Simulation summary

At the revPBE+D3(BJ) level, ordered Al0.75Ga0.25P in P-43m shows a unit cell volume (8 atoms) of 158.5 Å³.
According to SOGGA, Sb3AlNAs3 in Cm has a unit cell volume of 373.4 Å³ and a number of formula units Z of 2.
According to Stillinger-Weber (force field), Cd4Hg2S4TeSe in P1 has a unit cell volume of 321.0 Å³, a number of atoms in the cell of 12 and a volume per atom of 26.75 Å³.
At the r2SCAN+D3(BJ)-ATM level, yttrium oxychloride in R-3m shows a unit cell volume (hexagonal axes, 18 atoms) of 348.4 Å³.
According to r2SCAN meta-GGA, AgPd2Al5O8(OH)2 in P2/m has a unit cell volume of 378.8 Å³ and a number of atoms in the cell of 40.
At the DFT (PBE) level, Ca2N in R-3m shows a unit cell volume (hexagonal axes, Z = 3) of 216.6 Å³.
At the DFT (PBEsol) level, MnRhP in Pnma shows a unit cell volume (Z = 4) of 152.5 Å³.
According to DFT-LDA, MgCo2In in Fm-3m has a unit cell volume of 213.1 Å³ and a number of formula units Z of 4.
At the DFT (PBEsol) level, ThSiS4 in P21/c shows a unit cell volume (24 atoms) of 527.5 Å³ and a volume per atom of 21.98 Å³.
According to DFT (PBE), ordered PbS0.2Te0.8 in R3m has a unit cell volume (hexagonal axes, 30 atoms) of 1327 Å³ and a volume per atom of 44.24 Å³.
According to DFT (PBE), DyMnB4 in Pbam has a unit cell volume of 229.4 Å³, a number of atoms in the cell of 24 and a volume per atom of 9.560 Å³.
At the r2SCAN meta-GGA level, PbGa2S4 in Cccm shows a unit cell volume (Z = 4) of 660.2 Å³ and a volume per atom of 23.58 Å³.